Simulation summary

When CaRuPF (P4/nmm) is calculated with r2SCAN, the energy above the hull (EAH) is 0.0 meV/atom, the cohesive energy (E<sub>coh</sub>) is 5.40 eV/atom, the electronic density of states at the Fermi level N(E<sub>F</sub>) is 0.27 per eV per atom, the band-structure Sommerfeld coefficient γ<sub>band</sub> is 2.52 mJ/(mol K²) and the D<sub>calc</sub> is 5.02 g/cm3.
We ran PBEsol+DMFT on TaTi<sub>2</sub>S<sub>5</sub>Se (P3m1) and found that its γ is 6.138 mJ/(mol K²).
When Cr<sub>2</sub>ZrTaO<sub>8</sub> (Cmmm) is calculated with r2SCAN+U, the energy above the hull (EAH) is 71 meV/atom, the electronic density of states at the Fermi level N(E<sub>F</sub>) is 0.26 per eV per atom, the band-structure Sommerfeld coefficient γ<sub>band</sub> is 7.2 mJ/(mol K²), the D<sub>calc</sub> is 6.33 g/cm3 and the formation energy with SOC is -2.845 eV/atom.
When the (110) surface of Nb<sub>2</sub>CrMn (Fm-3m) (4.3 Å thick) is calculated with PBEsol+DMFT, the γ is 44.36 mJ/(mol K²).
We ran r2SCAN on Sc<sub>3</sub>Au<sub>4</sub>Ga<sub>4</sub> (Immm) and found that its energy above the hull (EAH) is 46 meV/atom, its cohesive energy (E<sub>coh</sub>) is 4.04 eV/atom, its electronic density of states at the Fermi level N(E<sub>F</sub>) is 0.42 per eV per atom, its band-structure Sommerfeld coefficient γ<sub>band</sub> is 10.9 mJ/(mol K²), its D<sub>calc</sub> is 10 g/cm3 and its formation energy with SOC is -0.680 eV/atom.
When Ti<sub>6</sub>Pd<sub>7</sub>Al<sub>16</sub> (Fm-3m) is calculated with r2SCAN, the heat capacity C<sub>v</sub> at 50 K is 122 J/(mol K), the heat capacity C<sub>v</sub> at 100 K is 339 J/(mol K), the heat capacity C<sub>v</sub> at 200 K is 566 J/(mol K), the heat capacity C<sub>v</sub> at 298 K is 644 J/(mol K), the heat capacity C<sub>v</sub> at 600 K is 702 J/(mol K) and the heat capacity C<sub>v</sub> at 1000 K is 716 J/(mol K).
When Li5CmO5 (C2/m) is calculated with r2SCAN, the energy above the hull (EAH) is 33 meV/atom, the cohesive energy (E<sub>coh</sub>) is 4.52 eV/atom, the electronic density of states at the Fermi level N(E<sub>F</sub>) is 0.28 per eV per atom, the band-structure Sommerfeld coefficient γ<sub>band</sub> is 0.79 ×10⁻⁴ k_B/K per atom, the D<sub>calc</sub> is 5.02 g/cm3 and the net magnetisation is 5 μB per formula unit.
When amorphous nickel-niobium-molybdenum (60 at.% Ni, 31 at.% Nb and 9 at.% Mo) is calculated with r2SCAN (remark: a learned potential made the glass), the lattice vibrational entropy at 300 K is 3.85 k_B per atom and the zero point energy E<sub>ZP</sub> is 33.3 meV/atom.